Task: estimate the r2SCAN result for MnMgO2 [P2_1/m] (shear strain of +0.75% between the [100] and [010] directions).
Answer: total magnetic moment per atom 0.00 μB per atom

Task: estimate the r2SCAN result for Fe2CoPt5 [Pbam].
Answer: modulus of rigidity 96.8 GPa, Young's modulus E 255 GPa, Poisson ratio (ν) 0.32, ρ_calc 16.8 g/cm3, bulk modulus of elasticity 236 GPa and elastic anisotropy (universal index) 0.55